{"formula": "Y2Zr2S7", "sg": "C2/m", "xc": "r²SCAN", "volume of the conventional unit cell (22 atoms) [Å³]": 628.3}
{"formula": "MgCd2ZnSe4", "sg": "R3m", "xc": "HSE", "conventional cell volume (hexagonal axes, 24 atoms) [Å³]": 644.4, "volume per atom [Å³]": 26.85}
{"formula": "As2S2Se", "sg": "R-3m", "xc": "r2SCAN+rVV10+SOC", "cell volume V (hexagonal axes, 15 atoms) [Å³]": 319.1}
{"formula": "EuZn7Ni8(CN)32", "sg": "C2", "xc": "r²SCAN", "cell volume V [Å³]": 2746, "number of formula units Z": 2}
{"formula": "Ti2Co3Si", "sg": "P63/mmc", "xc": "GGA-PBEsol", "cell volume (12 atoms) [Å³]": 143.0}
{"formula": "cubic BAs", "sg": "F-43m", "xc": "revPBE", "unit-cell volume [Å³]": 113.1, "number of formula units Z": 4}
{"formula": "Na2AcBiSe4", "sg": "P2/m", "xc": "r2SCAN+SOC", "cell volume [Å³]": 230.5, "number of formula units Z": 1}
{"formula": "Mo2Ag2Cu", "sg": "I4mm", "xc": "GGA-PBE", "unit cell volume [Å³]": 155.9, "number of formula units Z": 2, "volume per atom [Å³]": 15.59}
{"formula": "MnWO4", "sg": "P2/c", "xc": "r2SCAN+rVV10", "volume of the conventional unit cell (12 atoms) [Å³]": 135.2}
{"formula": "Li3Mn2Sn2", "sg": "Cmmm", "xc": "r²SCAN", "unit cell volume [Å³]": 426.7, "number of formula units Z": 2}
{"formula": "CdHg2Zn2Te5", "sg": "R3m", "xc": "MACE-MPA-0+D3(BJ) (machine-learned potential)", "cell volume V (hexagonal axes) [Å³]": 973.7, "number of formula units Z": 3}
{"formula": "Pb2BiO2(PO4)", "sg": "Cmc21", "xc": "r²SCAN", "volume of the unit cell (40 atoms) [Å³]": 632.4}
{"formula": "K3CrAs2", "sg": "Ibam", "xc": "r²SCAN", "cell volume V (24 atoms) [Å³]": 757.0}
{"formula": "Ba3(BO3)2", "sg": "R-3c", "xc": "r²SCAN", "volume of the conventional unit cell (hexagonal axes) [Å³]": 1061, "number of formula units Z": 6}
{"formula": "RbIrGe", "sg": "P4/nmm", "xc": "r²SCAN", "cell volume V (Z = 2) [Å³]": 197.7}
{"formula": "MoTeC2Se2", "sg": "P2/m", "xc": "DFT-LDA", "cell volume V [Å³]": 121.0, "number of atoms in the cell": 6}